{"compound": "Cu4SnP10(11-20) surface", "space_group": "R3m", "system": "top layer half a layer of Cu2P6, then Cu2SnP4, from the bulk band edges", "method": "HSE", "surface electron affinity (EA) [eV]": 4.99}